When Cu₂SnTe₃ in Fdd2 is calculated with r²SCAN+rVV10, the unit-cell volume is 2709 Å³ and the number of formula units Z is 16.
When ZnCdTe2 in Cm is calculated with PBEsol+D3(BJ), the unit-cell volume is 472.8 Å³ and the number of atoms in the cell is 16.
When In₂Au₄SbAs in I4/mmm is calculated with PET-OMat-S (machine-learned potential), the unit-cell volume is 366.6 Å³ and the number of formula units Z is 2.
When BiGaSb₂S₆ in R3m is calculated with r²SCAN+D3(BJ), the unit-cell volume (hexagonal axes) is 697.0 Å³ and the number of formula units Z is 3.
When RuPdCuGe in F-43m is calculated with r2SCAN, the unit-cell volume is 213.4 Å³ and the number of formula units Z is 4.
When elemental silicon in Ia3̄ is calculated with PET-MAD-S 1.6 (machine-learned potential), the unit-cell volume (16 atoms) is 293.7 Å³ and the volume per atom is 18.36 Å³.
We ran r2SCAN on PtAu in P4/mmm and found that its unit-cell volume (Z = 1) is 32.68 Å³ and its volume per atom is 16.34 Å³.
We ran PBEsol on Ba2YTaO6 in Fm-3m and found that its unit-cell volume is 595.8 Å³ and its number of atoms in the cell is 40.
We ran PBEsol on Nb₂PSe₂ in P6₃/mmc and found that its unit-cell volume (Z = 2) is 186.2 Å³ and its volume per atom is 18.62 Å³.
When Ru2CuAl9 in P-3m1 is calculated with HSE06, the unit-cell volume (12 atoms) is 171.8 Å³ and the volume per atom is 14.31 Å³.
We ran PBEsol on BaPbTi₂O₆ in Amm2 and found that its unit-cell volume is 250.1 Å³ and its number of atoms in the cell is 20.
When Cs₄CaNi₃F₁₂ in R3̄m is calculated with r²SCAN+U, the unit-cell volume (hexagonal axes) is 1009 Å³ and the number of formula units Z is 3.
When YHf₂Al₄ in I4/mmm is calculated with BEEF-vdW, the unit-cell volume is 283.5 Å³, the number of atoms in the cell is 14 and the volume per atom is 20.25 Å³.
When MnCoAl₂ in I4/mmm is calculated with r2SCAN, the unit-cell volume (Z = 2) is 100.3 Å³ and the volume per atom is 12.54 Å³.
We ran r²SCAN+rVV10 on SrMg₂In₂ in I4/mmm and found that its unit-cell volume (10 atoms) is 277.5 Å³.
We ran r2SCAN on Hf6VAs2 in P-62m and found that its unit-cell volume is 172.9 Å³, its number of formula units Z is 1 and its volume per atom is 19.21 Å³.